Computed values

formula  space group  method  result
monoclinic RuRb2Cl2F4  C2/m  r2SCAN+rVV10  electron effective mass for density of states calculations 13 mₑ; CB effective density of states at 300 K 1.2e+21 cm⁻³; energy offset of the next same-spin conduction band 0.25 eV; hole mass 9.7 mₑ; valence band DOS mass 8.0 mₑ; Nv at 300 K 5.7e+20 cm⁻³
monoclinic MoDySr2O6  P21/c  r2SCAN+U  electron effective mass for density of states calculations 0.99 mₑ; CB effective density of states at 300 K 2.5e+19 cm⁻³; energy offset of the next same-spin conduction band 0.00 eV; ΔE from CBM to opposite-spin CBM 0.54 eV; hole mass 3.7 mₑ; valence band DOS mass 3.0 mₑ
monoclinic CoAcSbO6  C2  r2SCAN+U  electron effective mass for density of states calculations 11 mₑ; CB effective density of states at 300 K 9.7e+20 cm⁻³; energy offset of the next same-spin conduction band 0.09 eV; hole mass 5.3 mₑ; valence band DOS mass 5.3 mₑ; Nv at 300 K 3e+20 cm⁻³
orthorhombic PuMnBa2S5  Cmc21  r2SCAN+rVV10  electron effective mass for density of states calculations 13 mₑ; CB effective density of states at 300 K 1.2e+21 cm⁻³; energy offset of the next same-spin conduction band 0.00 eV; hole mass 4.1 mₑ; valence band DOS mass 5.0 mₑ; Nv at 300 K 2.8e+20 cm⁻³